K2Li2ZrSe4 (C222, orthorhombic) by r2SCAN meta-GGA → total magnetic moment per formula unit 0.00 μB
IrCo (R-3m, rhombohedral) by DFT-LDA → net moment 0.00 μB/formula unit